Calculated properties

r2SCAN predicts that Nb2Rh2In in P4/mbm, No. 127 has a shear modulus of 62.1 GPa, a Young's modulus of 168 GPa, a Poisson ratio of 0.35, a density of 9.82 g/cm³, a hydrostatic bulk modulus of 192 GPa and a universal anisotropy index of 0.31.